monoclinic GaPt3Fe in C2/c, monoclinic | TM | total magnetic moment: 3.7 μB/formula unit